barium titanium manganese selenide (Ba2TiMnSe6) in P-3m1, no. 164, +2.25% (0001) biaxial strain, out-of-plane dimension fixed by PBEsol+DMFT (remark: not the ground state) → largest paramagnetic-state d-shell local moment at long times 3.178 μB, max. d-shell μ_inst 3.410 μB
Fr3CsPt2H4 in Amm2, -1.5% biaxial strain in the (100) plane by HSE06 → calculated bandgap energy 2.07 eV
yttrium tantalum nitride (Y3Ta2N6) in I4/mmm, no. 139 by r2SCAN → bulk elastic modulus 189 GPa
LiBeP in Pnma by HSE06 with spin-orbit coupling where it matters, at 300 K → electron density-of-states effective mass (HSE06) 2.31 m₀